Computed values

Within r2SCAN, YAgInSn (space group Pmmm) is found to have a bulk resistivity times mean free path along the axis where the product is largest of 17.8 ×10⁻¹⁶ Ω m².
LaNbO6Zr (space group P-31c) was studied in TM, where its formation energy per atom equals -3.26 eV/atom.
Within r2SCAN+rVV10 with HSE06 band edges, Al_Cd in AgAlCd2Te4 (space group I-42m) (at the defect's most favorable μ limit) is found to have an energy of formation for net charge +1 with the electron chemical potential at the VBM of -0.47 eV, an energy of formation for net charge 0 with the electron chemical potential at the VBM of 1.34 eV and an energy of formation for net charge -1 with the electron chemical potential at the VBM of 3.44 eV.
Within SevenNet-0 (machine-learned potential), BaCu2F2S2Sr (space group P4mm) is found to have an elastic modulus C44 of 28.04 GPa, a ν_VRH of 0.328, a speed of sound (longitudinal, polycrystalline) of 4.206 km/s, a transverse wave speed cT in a polycrystalline solid of 2.130 km/s and a Debye temperature (elastic) of 269.8 K.
Within r2SCAN, MgMo4O14Sr (space group P-1) is found to have a volumetric mass density of 3.87 g/cm3, a ΔE vs. competing phases of 48 meV per atom and an energy of cohesion of 5.65 eV/atom.
Within r2SCAN, B6Sb (space group R-3m) is found to have a B0 of 167 GPa.
Within r2SCAN, AuBaGa2Ge (space group I-4m2) is found to have a ħω_p of 3.59 eV, a root-mean-square Fermi velocity of 5.72 ×10⁵ m/s, a ρ0λ product of 22.8 ×10⁻¹⁶ Ω m², a minimum plasma energy ħω_p of 2.50 eV, an ωp,max of 4.03 eV and an electrical resistivity times electron mean free path (ρ·λ) for transport along the best axis of 19.0 ×10⁻¹⁶ Ω m².
CdH4Hg3 (space group Immm) was studied in r2SCAN+rVV10, where its bulk resistivity times mean free path along the axis where the product is largest equals 752 ×10⁻¹⁶ Ω m².